Calculated properties

Compound; Symmetry; Theory; Atomic volume [Å3/atom]
LiMg2TcN4; Cmc2_1, #36; r2SCAN; 12